Crystal, Symmetry, Method, Remark, Formation enthalpy [eV atom⁻¹], measured
NbRuIrMo, "Pmmm, No. 47", DFT-HSE06, doubtful: it includes the strain energy of another functional's geometry, -0.29, -
TaGeSi, "P4/mmm, No. 123", DFT-HSE06, doubtful: it includes the strain energy of another functional's geometry, -0.32, -
Mg3Rh4Al, R-3m, DFT-r2SCAN, -, -0.68, -
GaF3, "R-3c, No. 167", revPBE, -, -2.47, formation enthalpy -1175 kJ/mol
Pd2CrSe4, "P4_122, No. 91", DFT-r2SCAN, -, -0.49, -
Rb4TeO5, "P-1, No. 2", DFT-r2SCAN, -, -1.51, -
NaIn(TeO3)2, "Pbca, No. 61", rVV10, -, -1.45, -
YInTeO6, "P-31c, No. 163", DFT-r2SCAN, -, -2.15, -
CaMnNiGe2, "I-4m2, No. 119", DFT-r2SCAN, -, -0.51, -
Y3MgC, "Pm-3m, No. 221", DFT-r2SCAN, -, -0.30, -
Mg2FeTeO6, P1, r2SCAN+U, -, -2.08, -
Na4Ni5Pd, Cm, DFT-r2SCAN, doubtful, 0.31, -
BaP, "C2/m, No. 12", r2SCAN+rVV10, -, -1.21, -
Ca2Rh3Pt, "R-3m, No. 166", DFT-HSE06, doubtful: it includes the strain energy of another functional's geometry, -0.65, -
La2YLuO6, "P-6m2, No. 187", DFT-HSE06, -, -3.42, -
rocksalt ScN, "Fm-3m, No. 225", r2SCAN+D3, -, -2.26, "formation enthalpy -284.5 kJ/mol (single crystal, 298 K)"